- intermetallic MnFeGa$_2$ (Fm$\bar{3}$m, no. 225), in the unit cell of MnFeAl$_2$: DFT (PBEsol) lowest optical phonon at the zone centre (negative if imaginary) 190.6 cm⁻¹
- FePd5Pt6 (Cmmm): r2SCAN with spin–orbit coupling magnetic anisotropy constant 3.81 MJ/m³, magnetic hardness parameter 4.73, bound on the energy product 43 kJ/m³, spin magnetisation 0.46 T
- Zn2TeSe (P-4m2), interstitial Te, in the growth that favours it most: r2SCAN+rVV10 with HSE06 band edges formation energy with Fermi level at valence band top (charge -1) 4.83 eV
- Au4InGe (C2/m): r2SCAN meta-GGA colour CIELAB (L*) 86, colour CIELAB (a*) 1, colour CIELAB (b*) 2, colour CIELAB (C*) 2